{"formula": "Ba₂In₃Ge", "sg": "Cm", "xc": "r2SCAN", "resistivity × MFP, worst axis [×10⁻¹⁶ Ω m²]": 57.1}
{"formula": "face-centered cubic Pt(111)/rhombohedral IrF₃(0001) junction", "xc": "r²SCAN+rVV10", "closest atomic contact across the interface [Å]": 2.44, "interface dipole [eV]": -1.12}
{"formula": "TaRuIrCo", "sg": "Pmmm", "xc": "PET-OMat-S (machine-learned potential)", "average volume per atom [A^3/atom]": 14.0}
{"formula": "MgPt₆B₃", "sg": "Cm", "xc": "r2SCAN", "L* value": 80, "a*": 2, "b* coordinate in CIELAB colour space": 3, "C*": 4}
{"formula": "a-Hf₃₃.₃₃O₆₆.₆₇", "case": "substitutional C on the O site", "xc": "HSE06", "remark": "this method failed its lab check; a learned potential made the glass", "standard deviation of the (+2/+1) charge transition level above the VBM across sites [eV]": 0.40, "standard deviation of the (+1/0) charge transition level above the VBM across sites [eV]": 0.41, "standard deviation of the (0/-1) charge transition level above the VBM across sites [eV]": 0.55, "standard deviation of the (-1/-2) charge transition level above the VBM across sites [eV]": 0.36, "standard deviation of the (+2/0) charge transition level above the VBM across sites [eV]": 0.29, "standard deviation of the (0/-2) charge transition level above the VBM across sites [eV]": 0.31}
{"formula": "Sr₂MgAg₃In₄", "sg": "P4̄m2", "xc": "r2SCAN", "interband ε_2 at 0.5 eV": 73, "interband ε_2 at 0.75 eV": 35, "interband ε_2 at 1 eV": 20, "interband ε_2 at 1.25 eV": 16, "interband ε_2 at 1.5 eV": 19, "interband ε_2 at 2 eV": 7.3}
{"formula": "C10H22", "sg": "P-1", "case": "at 0.5 GPa", "xc": "CAM-B3LYP", "theoretical band-gap energy [eV]": 11.36}
{"formula": "monolayer MoₓW₁₋ₓS₂ (x = 0.25) stacked on monolayer MoSi₂N₄", "xc": "r²SCAN+rVV10", "areal binding energy [meV/Å²]": 20.32, "interlayer distance d [Å]": 3.326, "interface dipole [eV]": 0.114}
{"formula": "Ba3La2YTe6", "sg": "C2/m", "xc": "r²SCAN+rVV10", "electronic density of states N(E_F) with SO coupling [per eV per atom]": 0.50}
{"formula": "Mg₃GeS₄", "sg": "I4̄2m", "xc": "PBEsol", "directional harmonic mean hole mass ⟨1/m_h*⟩⁻¹ [m0]": 0.871}
{"formula": "MgHg₂", "sg": "I4/mmm", "xc": "r2SCAN", "rigidity modulus [GPa]": 12, "elastic modulus [GPa]": 33}
{"formula": "Y3Pd5", "sg": "Cmcm", "xc": "r2SCAN", "lowest formation energy of an A_B + B_A antisite defect pair [eV]": 1.88}
{"formula": "TiRhSi", "sg": "Pnma", "case": "(101) surface plane", "xc": "r2SCAN", "WF [eV]": 4.07}
{"formula": "LaRhPtGa₂", "sg": "P4/nmm", "xc": "r2SCAN", "5d-projected local density of states at the Fermi level per eV per lanthanum atom": 0.64, "4f-projected local density of states at the Fermi level per eV per lanthanum atom": 0.076, "4d-projected local density of states at the Fermi level per eV per rhodium atom": 0.22, "5d-projected local density of states at the Fermi level per eV per platinum atom": 0.21, "4s-projected local density of states at the Fermi level per eV per gallium atom": 0.037, "4p-projected local density of states at the Fermi level per eV per gallium atom": 0.38}
{"formula": "cubic BaSi₂", "xc": "r²SCAN+rVV10", "D_calc [g/cm^3]": 4.25, "formation energy with respect to competing phases [meV per atom]": -17, "cohesive energy [eV per atom]": 4.42, "lab value": "BaSi2 (orthorhombic BaSi2 type, Pnma): density 3.68 g/cm³"}
{"formula": "CrRuRh₆", "sg": "P4/mmm", "xc": "r2SCAN", "mean Bader charge on chromium atoms [e]": 1.00, "mean Bader charge on ruthenium atoms [e]": 0.23, "mean Bader charge on rhodium atoms [e]": -0.21}
{"formula": "SrLaMo2O8", "sg": "I-4", "case": "at 600 K", "xc": "r²SCAN+U", "a-axis lattice thermal conductivity of a single 100 nm grain [W m-1 K-1]": 1.7, "lattice thermal conductivity along the b axis within a single 100 nm grain [W m-1 K-1]": 1.7, "grain-interior phonon thermal conductivity parallel to c at 100 nm grain size [W m-1 K-1]": 1.5}
{"formula": "CaMg₂P₂", "sg": "P3̄m1", "xc": "r2SCAN", "remark": "without LO-TO splitting", "highest-frequency Γ mode without LO–TO splitting [cm⁻¹]": 329}
{"formula": "half-Heusler NbRuSb", "sg": "F-43m", "case": "O on Sb's site, in the growth that favours it most", "xc": "r²SCAN with HSE06 band edges", "defect formation enthalpy with the Fermi energy at midgap [eV]": 5.79}
{"formula": "MoPd8Pt2", "sg": "P-1", "xc": "r2SCAN", "ω_p [eV]": 3.17, "r.m.s. Fermi speed [×10⁵ m/s]": 2.64, "ρ_0 × λ [×10⁻¹⁶ Ω m²]": 14.7, "minimum plasma frequency [eV]": 2.93, "highest plasma frequency ω_p in any direction [eV]": 3.31, "product of resistivity and electron mean free path along the most favourable axis [×10⁻¹⁶ Ω m²]": 13.8}
{"formula": "NbMo3Se6Te2", "sg": "P1", "case": "P substituting for Se (site 1 of 6), 1 in 12", "xc": "r²SCAN+D3(BJ)", "remark": "doubtful: the average over energy may be far from the value at the Fermi level itself, and can even change the other way", "density of states N(E) averaged over approximately E_F ± 0.4 eV [states/eV per atom]": 0.365}
{"formula": "C₁₀H₁₂F₄I₂N₂O₂", "sg": "P2₁/c", "xc": "r²SCAN+rVV10", "mean Bader charge on carbon atoms [e]": 0.42, "mean Bader charge on hydrogen atoms [e]": 0.06, "mean Bader charge on oxygen atoms [e]": -0.61, "mean Bader charge on nitrogen atoms [e]": -0.68, "mean Bader charge on iodine atoms [e]": 0.20, "mean Bader charge on fluorine atoms [e]": -0.68}
{"formula": "Cu₂CdSnTeSe₃", "sg": "Cm", "xc": "HSEsol", "average volume per atom [A^3/atom]": 25.2}
{"formula": "Rb₂WBr₄Cl₂", "sg": "C2/m", "xc": "r²SCAN+U+rVV10", "EFG tensor eigenvalue V_zz for Rb [×10²¹ V/m²]": 0.74, "asymmetry parameter of the electric field gradient at Rb": 0.77, "Rb NQCC (absolute value) [MHz]": 2.38, "position of the highest-frequency peak in the rubidium NQR spectrum [MHz]": 1.30, "EFG tensor eigenvalue V_zz for W [×10²¹ V/m²]": 25.2, "asymmetry parameter of the electric field gradient at W": 0.71}